Computed values

Within r2SCAN, K3Au12Si4 [R3m] is found to have a unit cell volume (hexagonal axes) of 1471 Å³ and a number of formula units Z of 3.
Within r2SCAN, La2PdAu2 [C2/m] is found to have a unit cell volume of 503.0 Å³ and a number of formula units Z of 4.
bismuth manganite (BiMnO3) [C2/c] was studied in r2SCAN+D3, where its unit cell volume (40 atoms) equals 481.6 Å³.
IrCo2Ni [P3m1] was studied in MACE-MPA-0 (machine-learned potential), where its unit cell volume equals 48.48 Å³, its number of atoms in the cell equals 4 and its volume per atom equals 12.12 Å³.
Within PBEsol, Ca2NBr [R-3m] is found to have a unit cell volume (hexagonal axes, 12 atoms) of 238.9 Å³.
Within r2SCAN, RbAlGeSiO6 [I41/a] is found to have a unit cell volume of 2552 Å³ and a number of formula units Z of 16.
Within PBE, Al2InGaO6 [R3] is found to have a unit cell volume (hexagonal axes) of 300.3 Å³ and a number of formula units Z of 3.
Within PET-OMat-S (machine-learned potential), EuLiP [P63/mmc] is found to have a unit cell volume of 124.1 Å³, a number of formula units Z of 2 and a volume per atom of 20.69 Å³.
Within r2SCAN, Ti3Rh4Si [Pmma] is found to have a unit cell volume (Z = 2) of 227.0 Å³.
Bi2TiTeO8 [P-1] was studied in r2SCAN, where its unit cell volume (Z = 1) equals 154.2 Å³.
Within r2SCAN, YScMgAg [P4mm] is found to have a unit cell volume (Z = 1) of 94.20 Å³.
bulk Janus 2H-MoSSe was studied in rev-vdW-DF2, where its unit cell volume (Z = 2) equals 114.5 Å³.